- N12 P6 S1 Zn4(211) in I-43m: DFT-r2SCAN (remark: may be polar) surface energy 2.14 J/m^2
- Co8 Mg1 Sc3(0001) in R3m: DFT-r2SCAN surface energy 1.94 J/m^2
- Sc5SnTe5 in C2/m, (100) surface, 6.1 Å film: vdW-DF-C09 (remark: doubtful: it includes the strain energy of another functional's geometry) surface energy 1.33 J/m^2
- Ge1 Zr2(10-10) in P-62m, thickness t = 19.2 Å: optB86b-vdW (remark: doubtful: it includes the strain energy of another functional's geometry) surface energy 2.09 J/m^2
- Ba2 O18 Ru7(010) in P-1: DFT-r2SCAN surface energy 1.03 J/m^2
- Cs1 Cu1 O1(110) in Cmcm: DFT-r2SCAN surface energy 0.18 J/m^2
- As1 S4 Sc5(105) in Immm, top layer As1 S4 Sc5, then As1 S4 Sc5: DFT-r2SCAN surface energy 0.64 J/m^2
- Y2HfRh2 in P4/mbm, (100) surface, 13.9 Å film: DFT-r2SCAN surface energy 1.84 J/m^2
- cadmium diarsenide(100) in P2_1/c: r2SCAN+rVV10 surface energy 0.45 J/m^2
- MnP-type FeAs in Pnma, (001) surface, 8.9 Å film: DFT-PBEsol (remark: not the ground state; doubtful) surface energy 1.83 J/m^2
- Mo2 N4 Ti1 V1(11-20) in P-6m2, thickness t = 5.6 Å: r2SCAN+SOC surface energy 2.67 J/m^2
- Ag1 Cu1 Zn2(110) in Fm-3m: DFT-r2SCAN surface energy 1.10 J/m^2
- Sr2AuSb in Fm-3m, (111) surface: DFT-r2SCAN (remark: may be polar) surface energy 0.60 J/m^2
- Al3 Sc4 Tc3 Zr2(20-21) in P-3m1: DFT-r2SCAN surface energy 1.94 J/m^2
- Li2Pd3B in P4332, (221) surface: DFT-r2SCAN surface energy 1.34 J/m^2
- Co1 Ge1 Mo1(001) in Pnma, thickness t = 3.5 Å: DFT-HSE06 (remark: doubtful: it includes the strain energy of another functional's geometry) surface energy 2.03 J/m^2
- C2 Hf3 O1(100) in C2/m, thickness t = 4.9 Å: DFT-PBEsol surface energy 2.86 J/m^2
- As6 Bi1 Ga9 Ge2(192) in Imm2: DFT-r2SCAN surface energy 0.66 J/m^2
- Mn1 Mo1 Zr1(001) in Cmcm: DFT-r2SCAN surface energy 2.71 J/m^2
- Pb1 Sn3 Te4(310) in Pm-3m: r2SCAN+rVV10 surface energy 0.37 J/m^2
- F2 O9 Pb2 Ti4(10-1) in C2/m, top layer Pb, then O: DFT-r2SCAN surface energy 0.71 J/m^2
- TiW4Si3 in I4/mcm, (001) surface: DFT-r2SCAN surface energy 2.35 J/m^2
- Fe5 Ga2 Si1(111) in P4/mmm: DFT-r2SCAN surface energy 1.82 J/m^2
- O1 Pb2 Ti6(0001) in P-3m1, top layer a half layer of O, then Pb: DFT-r2SCAN surface energy 1.24 J/m^2
- In1 Sn2 Zr1(110) in P4/mmm, thickness t = 8.2 Å: DFT-PBEsol surface energy 0.78 J/m^2
- Cu1 Sb2 Tb1(100) in P4/nmm, thickness t = 4.3 Å: DFT-PBEsol surface energy 0.85 J/m^2
- Cd1 O4 Zn3(100) in I-42m, thickness t = 9.4 Å: SevenNet-l3i5 (machine-learned potential) surface energy 1.65 J/m^2
- SiS in Pnma, (210) surface: r2SCAN+D4 surface energy 0.18 J/m^2
- SrCaMgP2 in Cmc21, (001) surface: r2SCAN+rVV10 (remark: may be polar) surface energy 0.92 J/m^2
- In3 S6 Sb1(100) in P2_1/m: r2SCAN+rVV10 surface energy 0.41 J/m^2
- Cu2 Mo1 Pd1 Te4(100) in P-42m: DFT-r2SCAN surface energy 0.44 J/m^2
- Pd5Au4Ag2 in P-1, (010) surface, 9.6 Å film: HSEsol (remark: doubtful: it includes the strain energy of another functional's geometry) surface energy 1.52 J/m^2